Simulation summary

GGA-PBEsol run on Ba2BiNbO6 (C2/c), Zr substituting for Bi, 1 in 4 (remark: doubtful: the moment doesn't fit the electron count, so bands are partly filled on this k-mesh) finished: net magnetic moment of the simulation cell (spin only) = 0.778 μ_B, highest spin moment of any atom = 0.175 μ_B
r²SCAN run on Ba3Au2Zn2As4 (barium gold zinc arsenide) (P-3m1), Mg_{Au} center, 1 out of 6 (remark: doubtful) finished: net magnetic moment of the simulation cell (spin only) = 0.335 μ_B, highest spin moment of any atom = 0.007 μ_B
GGA-PBEsol run on Cs2VBr6 (cesium vanadium bromide) (Fm-3m), Sb_{V} center, 1 out of 4 finished: net magnetic moment of the simulation cell (spin only) = 2 μ_B, highest spin moment of any atom = 0.945 μ_B
r²SCAN run on Sr3Ga2As4 (strontium gallium arsenide) (C2/c), Vac_{As}⁰ center (site 2 of 2), 36 atoms per supercell finished: net magnetic moment of the simulation cell (spin only) = 1 μ_B, highest spin moment of any atom = 0.124 μ_B
HSE run on wurtzite CdTe (P63mc), Zr substituting for Cd, 1 in 18 (remark: doubtful) finished: net magnetic moment of the simulation cell (spin only) = 2 μ_B
BLYP run on rock-salt cadmium sulfide, Ru_{Cd} center, 1 out of 27 (remark: doubtful: the moment doesn't fit the electron count, so bands are partly filled on this k-mesh) finished: net magnetic moment of the simulation cell (spin only) = 0.750 μ_B, highest spin moment of any atom = 0.511 μ_B
rVV10 run on FeCl4 (iron tetrachloride) (Cmmm), Vac_{Fe}⁰ center, 40 atoms per supercell finished: net magnetic moment of the simulation cell (spin only) = 4 μ_B, highest spin moment of any atom = 2.914 μ_B
r²SCAN run on C2SiTi (P-4m2), N_{C} center, 1 out of 16 (remark: doubtful) finished: net magnetic moment of the simulation cell (spin only) = 0.244 μ_B, highest spin moment of any atom = 0.027 μ_B
GGA-PBEsol run on Hf2Co3NiSi4 (hafnium cobalt nickel silicide) (P-4m2), Mo_{Hf} center, 1 out of 8 (remark: doubtful) finished: net magnetic moment of the simulation cell (spin only) = 2.321 μ_B
DFT-LDA run on CuH3NCl (I213), neutral H vacancy, 48-atom cell finished: net magnetic moment of the simulation cell (spin only) = 0.999 μ_B, highest spin moment of any atom = 0.341 μ_B
r2SCAN+D3(BJ) run on Ag2CdSiS4 (Pmn21), Ta substituting for Cd, 1 in 4 finished: net magnetic moment of the simulation cell (spin only) = 0.926 μ_B, highest spin moment of any atom = 0.282 μ_B
GGA-PBEsol run on ilmenite-type ZnTiO3 (R-3), Rh substituting for Ti, 1 in 8 finished: net magnetic moment of the simulation cell (spin only) = 0.999 μ_B, highest spin moment of any atom = 0.528 μ_B
r²SCAN run on H6Na2O6Pt (P-3), Sr_{Na} center, 25% Sr substitution finished: net magnetic moment of the simulation cell (spin only) = 1 μ_B, highest spin moment of any atom = 0.620 μ_B
HSE03 run on Al4SSe2Te (P3m1), I_{S} center, 1 out of 4 (remark: doubtful) finished: net magnetic moment of the simulation cell (spin only) = 0.500 μ_B, highest spin moment of any atom = 0.022 μ_B
PBEsol+SOC run on ilmenite-type zinc metagermanate (R-3), Nb_{Ge} center, 25% Nb substitution finished: net magnetic moment of the simulation cell (spin only) = 0.914 μ_B, highest spin moment of any atom = 0.592 μ_B, magnitude of the largest atomic orbital magnetic moment = 0.039 μ_B
rVV10 run on SnI2 (C2/m), Te substituting for I (site 2 of 3), 1 in 18 (remark: doubtful: the moment doesn't fit the electron count, so bands are partly filled on this k-mesh) finished: net magnetic moment of the simulation cell (spin only) = 0.750 μ_B, highest spin moment of any atom = 0.257 μ_B
r²SCAN run on Li2O (Fm-3m), Be substituting for Li, 1 in 32 (remark: doubtful: the moment doesn't fit the electron count, so bands are partly filled on this k-mesh) finished: net magnetic moment of the simulation cell (spin only) = 0.704 μ_B, highest spin moment of any atom = 0.006 μ_B
LDA+U run on Ba2SrV2O8 (barium strontium vanadium oxide) (R-3m), Sr_{i}⁰ center, 26 atoms per supercell finished: net magnetic moment of the simulation cell (spin only) = 2 μ_B, highest spin moment of any atom = 0.960 μ_B
r2SCAN+D3(BJ) run on Mo4S5Se2Te (P3m1), Cl substituting for S (site 3 of 5), 1 in 15 (remark: doubtful: the moment doesn't fit the electron count, so bands are partly filled on this k-mesh) finished: net magnetic moment of the simulation cell (spin only) = 0.680 μ_B, highest spin moment of any atom = 0.171 μ_B
mTASK run on Ag2S4SiZn (Pc), Bi_{S} center (site 4 of 4), 1 out of 16 finished: net magnetic moment of the simulation cell (spin only) = 0.993 μ_B, highest spin moment of any atom = 0.351 μ_B
MS2 run on AgInO5Se (C2/c), Vac_{In}⁰ center, 32 atoms per supercell finished: net magnetic moment of the simulation cell (spin only) = 3 μ_B, highest spin moment of any atom = 0.480 μ_B
r²SCAN run on AgAlGeSe4 (I-4), As_{Se} center, 1 out of 20 finished: net magnetic moment of the simulation cell (spin only) = 1 μ_B, highest spin moment of any atom = 0.357 μ_B
GGA-PBEsol run on S5Se5Sn4Ti, P_{S} center (site 1 of 5) in a sheet, 1 out of 10 (remark: doubtful: it relaxed to a cell whose proportions differ from the given one's by over 8%) finished: net magnetic moment of the simulation cell (spin only) = 0.333 μ_B, highest spin moment of any atom = 0.075 μ_B
r²SCAN run on double perovskite strontium aluminum tantalate, Cd_{Ta} center, 1 out of 4 finished: net magnetic moment of the simulation cell (spin only) = 3 μ_B, highest spin moment of any atom = 0.295 μ_B